Calculated properties

formula & space group & functional & mixing energy relative to CsNaSe and CsLiSe in the P4/nmm structure [meV/atom] \\
\hline
tetragonal ordered CsNa₀.₅Li₀.₅Se & P-4m2 & TM & 22.37 \\